| crystal | symmetry | method | remark | result |
|---|---|---|---|---|
| CdI2-type HfS2 | - | rev-vdW-DF2 | - | conventional cell volume (Z = 1) 64.38 Å³; volume per atom 21.46 Å³ |
| monoclinic ZrTa2O6 | P2_1/c | HSE | - | volume of the unit cell (Z = 4) 428.8 Å³ |
| cubic Ra2LaOsO6 | Fm-3m | r²SCAN | - | unit cell volume 654.4 Å³; number of formula units Z 4 |
| orthorhombic WAl2 | Fmmm | PET-OMAD-S (machine-learned potential) | - | volume of the unit cell (Z = 4) 179.9 Å³ |
| monoclinic Sr2GaSbP | P2_1/m | r²SCAN | - | volume of the conventional unit cell 304.3 Å³; number of formula units Z 2 |
| GaScN2 | P3m1 | GGA-PBEsol | - | unit cell volume 51.02 Å³; number of formula units Z 1 |
| cubic Ca2NdRuO6 | Fm-3m | r²SCAN | doubtful: the cell isn't fully relaxed | volume of the conventional unit cell 559.6 Å³; number of formula units Z 4; volume per atom 13.99 Å³ |
| Tl2Bi2SnO6 | P-3 | r2SCAN+rVV10 | - | conventional cell volume (Z = 1) 208.7 Å³; volume per atom 18.97 Å³ |